DFT results

1. In5GaAl4Sb10 (Pm): DFT (PBEsol) unit cell volume 636.0 Å³, number of formula units Z 1
2. Pt3CaP (P4mm, no. 99): r2SCAN meta-GGA unit cell volume 87.30 Å³, number of atoms in the cell 5
3. TaK2RbTe4 (I-42m, no. 121): r2SCAN+rVV10 unit cell volume (16 atoms) 625.3 Å³
4. Pb4CdHgS4Se2 (P1): MS1 unit cell volume 332.9 Å³, number of formula units Z 1
5. Al2ZnHf (Cmmm, no. 65): HSE06 hybrid DFT unit cell volume 132.8 Å³, number of formula units Z 2
6. CdTi4Sb (P-6m2, no. 187): mBEEF unit cell volume (Z = 1) 106.2 Å³
7. Ni2CoIrSi8 (P2/m, no. 10): SevenNet-l3i5 (machine-learned potential) unit cell volume 164.5 Å³, number of atoms in the cell 12
8. NbRuSr2O6 (P4/mmm, no. 123): PW91 unit cell volume (10 atoms) 130.0 Å³
9. V2LaBa2O7 (I4/mmm, no. 139): r2SCAN meta-GGA unit cell volume (Z = 2) 325.7 Å³
10. Sn2Ni3Cu2 (C2/m, no. 12): MACE-MPA-0 (machine-learned potential) unit cell volume 227.4 Å³, number of formula units Z 2
11. TlCs (I4/mmm, no. 139): DFT (PBE) unit cell volume (Z = 12) 1269 Å³, volume per atom 52.87 Å³
12. TaTi2C (P63/mmc, no. 194): DFT (PBEsol) unit cell volume (8 atoms) 111.4 Å³, volume per atom 13.93 Å³
13. GaZn2PN4 (I-4, no. 82): PET-MAD-S 1.6 (machine-learned potential) unit cell volume 169.4 Å³, number of atoms in the cell 16
14. zinc-blende InP (F-43m): MACE-MPA-0 (machine-learned potential) unit cell volume 213.8 Å³, number of formula units Z 4
15. Cu3LiSe3 (P21/m, no. 11): r2SCAN+rVV10 unit cell volume (14 atoms) 259.7 Å³
16. Gd2C (digadolinium carbide) (P63/mmc, no. 194): DFT (PBE) unit cell volume 139.2 Å³, number of formula units Z 2
17. Ti3SrO4 (Ama2, no. 40): r2SCAN+U unit cell volume (32 atoms) 417.3 Å³
18. TmGeO (R-3m, no. 166): r2SCAN meta-GGA unit cell volume (hexagonal axes) 304.0 Å³, number of atoms in the cell 18
19. CaRh2GaGe (I4mm): r2SCAN meta-GGA unit cell volume 179.8 Å³, number of atoms in the cell 10, volume per atom 17.98 Å³
20. Na3AuO (Pm-3m): SevenNet-l3i5+D3(BJ) (machine-learned potential) unit cell volume 93.01 Å³, number of formula units Z 1
21. B11 AgTi (P4/nmm, no. 129): DFT (PBEsol) unit cell volume (Z = 2) 65.50 Å³
22. DySeF (P4/nmm, no. 129): HSE06+D3 unit cell volume 101.0 Å³, number of formula units Z 2, volume per atom 16.84 Å³
23. Y3TlZnP4 (P-43m): DFT-LDA unit cell volume (9 atoms) 253.1 Å³
24. tetragonal Nb3Si: r2SCAN+rVV10 unit cell volume (32 atoms) 540.8 Å³, volume per atom 16.90 Å³
25. Ag7Cu3 (P4mm): DFT (PBEsol) unit cell volume 150.7 Å³, number of formula units Z 1
26. Li2Ca5Ag (I4/mcm): DFT (PBE) unit cell volume (Z = 4) 1036 Å³
27. ordered SnS0.5Te0.5 (P4/mmm, no. 123): DFT (PBE) unit cell volume 117.1 Å³, number of atoms in the cell 4
28. Nb2MoSe (P4/nmm): DFT (PBEsol) unit cell volume 141.0 Å³, number of formula units Z 2
29. MnSi2 (I4/mcm): PET-OMat-S (machine-learned potential) unit cell volume (Z = 4) 151.7 Å³, volume per atom 12.64 Å³
30. CaBr2 (calcium dibromide) (R-3m, no. 166): r2SCAN+D3(BJ) unit cell volume (hexagonal axes) 291.2 Å³, number of formula units Z 3, volume per atom 32.36 Å³
31. GaV4GeC2 (P-6m2, no. 187): AM05 unit cell volume (8 atoms) 92.10 Å³
32. Zr2LiScO6 (I-42m, no. 121): SevenNet-l3i5 (machine-learned potential) unit cell volume 257.8 Å³, number of atoms in the cell 20